Compound	Space group	experiment	Theory	Result
RbEu(SeO₄)₂	C2/m, no. 12	-	r2SCAN shifted to the HSE06 gap	refractive index for 589 nm light polarised parallel to the b-axis 1.61; refractive index at 589 nm nearly parallel to a* 1.62; 589 nm refractive index for polarization 3° off the c-axis 1.64
Ti2V4O9	P-3c1	-	r2SCAN+U shifted to the HSE06 gap	n_⊥c (λ = 589 nm) 3.38; real part of the refractive index for E ∥ c at 589 nm 1.59
TlHoTe₂	R3̄m, no. 166	-	r2SCAN+rVV10 shifted to the HSE06 gap	n_⊥c (λ = 589 nm) 3.37; real part of the refractive index for E ∥ c at 589 nm 3.45
Li₄Y₃InS₈	R3̄m, no. 166	-	r2SCAN shifted to the HSE06 gap	n_⊥c (λ = 589 nm) 2.58; real part of the refractive index for E ∥ c at 589 nm 2.47
C₂H₅ClN₆PbS	P2₁/c, no. 14	-	r2SCAN+rVV10 shifted to the HSE06 gap	589 nm index of refraction with vibration direction nearly normal to (001) 1.97; refractive index for 589 nm light polarised at an angle of 5° to the a-axis 2.05; refractive index for 589 nm light polarised parallel to the b-axis 2.08
K₂SnO₂	P2₁2₁2₁, no. 19	-	r2SCAN shifted to the HSE06 gap	a-axis refractive index at 589 nm 1.96; refractive index for 589 nm light polarised parallel to the b-axis 2.08; real part of the refractive index for E ∥ c at 589 nm 1.96
FeMoSbO₆	P4₂nm, no. 102	-	r2SCAN+U shifted to the HSE06 gap	n_⊥c (λ = 589 nm) 2.82; real part of the refractive index for E ∥ c at 589 nm 2.61
C₈H₂₄InPSi₂	P1̄, no. 2	-	r2SCAN+rVV10 shifted to the HSE06 gap	589 nm refractive index for polarization 35° off the c-axis 1.76; refractive index for 589 nm light polarised at an angle of 50° to the a-axis 1.76; refractive index for 589 nm light polarised at an angle of 52° to the a-axis 1.77
C14H13N3	P-1	-	r2SCAN+rVV10 shifted to the HSE06 gap	n(589 nm) at 35° from the b axis 1.54; refractive index for 589 nm light polarised at an angle of 28° to the a-axis 2.05; 589 nm refractive index for polarization 29° off the c-axis 2.10
Sr3ZnSi2	P21/c	-	r2SCAN shifted to the HSE06 gap	refractive index for 589 nm light polarised at an angle of 8° to the a-axis 3.44; refractive index for 589 nm light polarised parallel to the b-axis 3.59; 589 nm index of refraction with vibration direction nearly normal to (001) 3.69
Na₂BeSnAs₂	P3m1, no. 156	-	r2SCAN shifted to the HSE06 gap	n_⊥c (λ = 589 nm) 4.16; real part of the refractive index for E ∥ c at 589 nm 3.38
bismuth trioxide (Bi₂O₃)	P4₂/nmc, no. 137	Bi2O3 (P21/c): refractive index = 2.45 (at 589 nm); Bi2O3 (monoclinic, P21/c): refractive index = 2.45 (at 589 nm, only one index listed)	r2SCAN shifted to the HSE06 gap	n_⊥c (λ = 589 nm) 2.50; real part of the refractive index for E ∥ c at 589 nm 2.51
C₂H₆OSe	P1̄, no. 2	-	r2SCAN+rVV10 shifted to the HSE06 gap	n(589 nm) at 38° from the b axis 1.66; 589 nm refractive index for polarization 10° off the c-axis 1.77; refractive index for 589 nm light polarised at an angle of 26° to the a-axis 1.82
NaBaP	P-62m	-	r2SCAN+rVV10 shifted to the HSE06 gap	n_⊥c (λ = 589 nm) 3.29; real part of the refractive index for E ∥ c at 589 nm 3.18
K₂CuGeBr₅	Cmc2₁, no. 36	-	r2SCAN+rVV10 shifted to the HSE06 gap	a-axis refractive index at 589 nm 2.09; refractive index for 589 nm light polarised parallel to the b-axis 2.04; real part of the refractive index for E ∥ c at 589 nm 2.02
K₂Hg₂Te₂Se	C2/m, no. 12	-	r2SCAN+rVV10 shifted to the HSE06 gap	refractive index for 589 nm light polarised parallel to the b-axis 2.81; refractive index for 589 nm light polarised at an angle of 13° to the a-axis 3.03; 589 nm refractive index for polarization 47° off the c-axis 3.74
TlCo₃O₆	C2/m, no. 12	-	r2SCAN+U shifted to the HSE06 gap	refractive index for 589 nm light polarised at an angle of 6° to the a-axis 2.73; refractive index for 589 nm light polarised parallel to the b-axis 2.75; 589 nm index of refraction with vibration direction nearly normal to (001) 2.99
calcium molybdenum oxide (CaMoO₄)	C2/m, no. 12	CaMoO4 (powellite, I41/a): refractive index = 1.967 (at 589 nm, in the basal plane)	r2SCAN shifted to the HSE06 gap	refractive index for 589 nm light polarised at an angle of 35° to the a-axis 1.86; refractive index for 589 nm light polarised parallel to the b-axis 1.88; 589 nm refractive index for polarization 49° off the c-axis 1.90
LaMo2O7F	P2/c	-	r2SCAN shifted to the HSE06 gap	refractive index for 589 nm light polarised at an angle of 4° to the a-axis 1.99; 589 nm index of refraction with vibration direction nearly normal to (001) 2.02; refractive index for 589 nm light polarised parallel to the b-axis 2.02
Ca5Sb2P	Pnma	-	r2SCAN+rVV10 shifted to the HSE06 gap	a-axis refractive index at 589 nm 3.32; refractive index for 589 nm light polarised parallel to the b-axis 3.77; real part of the refractive index for E ∥ c at 589 nm 3.52
C₁₈H₁₈O₅	C2, no. 5	-	r2SCAN+rVV10 shifted to the HSE06 gap	589 nm refractive index for polarization 44° off the c-axis 1.82; refractive index for 589 nm light polarised parallel to the b-axis 1.83; refractive index for 589 nm light polarised at an angle of 20° to the a-axis 1.95
CsEr₆CI₁₂	R3̄, no. 148	-	r2SCAN+rVV10 shifted to the HSE06 gap	n_⊥c (λ = 589 nm) 2.75; real part of the refractive index for E ∥ c at 589 nm 2.66
Ba2Zn2AsPO	Cm	-	r2SCAN shifted to the HSE06 gap	refractive index at 589 nm nearly parallel to a* 2.98; 589 nm refractive index for polarization 3° off the c-axis 3.35; refractive index for 589 nm light polarised parallel to the b-axis 3.38
Ba₃Al₁₀GeO₂₀	C2/m, no. 12	-	r2SCAN shifted to the HSE06 gap	refractive index for 589 nm light polarised parallel to the b-axis 1.71; refractive index for 589 nm light polarised at an angle of 8° to the a-axis 1.71; 589 nm index of refraction with vibration direction nearly normal to (001) 1.73
BiIr₂O₆	P3̄1m, no. 162	-	r2SCAN shifted to the HSE06 gap	n_⊥c (λ = 589 nm) 0.82; real part of the refractive index for E ∥ c at 589 nm 0.58
Ag₂HgAuCl₆	P1, no. 1	-	r2SCAN+rVV10 shifted to the HSE06 gap	589 nm index of refraction with vibration direction nearly normal to (001) 2.04; n(589 nm) at 6° from the b axis 2.26; refractive index for 589 nm light polarised at an angle of 27° to the a-axis 2.38
Cs2SeS4	C2/m	-	r2SCAN+rVV10 shifted to the HSE06 gap	refractive index at 589 nm nearly parallel to a* 2.15; refractive index for 589 nm light polarised parallel to the b-axis 3.18; 589 nm refractive index for polarization 6° off the c-axis 3.68
C₉H₂₀O₄S₂	P1̄, no. 2	-	r2SCAN+rVV10 shifted to the HSE06 gap	refractive index for 589 nm light polarised at an angle of 30° to the a-axis 1.61; n(589 nm, E nearly ⊥ ac) 1.63; 589 nm refractive index for polarization 36° off the c-axis 1.64
Sn2TeS6	P-31m	-	r2SCAN+rVV10 shifted to the HSE06 gap	n_⊥c (λ = 589 nm) 4.72; real part of the refractive index for E ∥ c at 589 nm 3.50
Rb₂Cu₂HfTe₄	C222, no. 21	-	r2SCAN+rVV10 shifted to the HSE06 gap	a-axis refractive index at 589 nm 2.93; refractive index for 589 nm light polarised parallel to the b-axis 2.78; real part of the refractive index for E ∥ c at 589 nm 2.91
KGdTe₂	R3̄m, no. 166	-	r2SCAN+rVV10 shifted to the HSE06 gap	n_⊥c (λ = 589 nm) 2.99; real part of the refractive index for E ∥ c at 589 nm 2.62
ordered K₁.₅Na₀.₅HfS₃	C2/m, no. 12	-	r2SCAN shifted to the HSE06 gap	RI (λ = 589 nm, ⊥ ab plane) 2.29; refractive index for 589 nm light polarised parallel to the b-axis 2.43; a-axis refractive index at 589 nm 2.44